Crystal, Symmetry, Method, Result
C5HF4N, Pnma, HSE, calculated lowest direct bandgap 4.89 eV; calculated band gap in the presence of spin-orbit coupling 4.89 eV
ZnIrTeO6, P-31c, r²SCAN, calculated lowest direct bandgap 0.29 eV
K2ZnSiSe4, Fddd, HSE, calculated lowest direct bandgap 3.60 eV; calculated band gap in the presence of spin-orbit coupling 3.58 eV
PbPuTiO6, P-31c, HSE, calculated lowest direct bandgap 2.18 eV
HfGe2O6, C2/c, HSE, calculated lowest direct bandgap 5.93 eV
Tl2La4Ag4Te9, C2/m, HSE, calculated lowest direct bandgap 1.69 eV
warwickite-type MgGaO(BO3), -, HSE, calculated lowest direct bandgap 5.31 eV; calculated band gap in the presence of spin-orbit coupling 5.29 eV
TlMnInCl4, P21/m, HSE, calculated lowest direct bandgap 3.91 eV; calculated band gap in the presence of spin-orbit coupling 3.50 eV